Computed values

We ran r2SCAN on Na2Cr2O7 (#2) and found that its cell volume is 623.0 Å³ and its number of atoms in the cell is 44.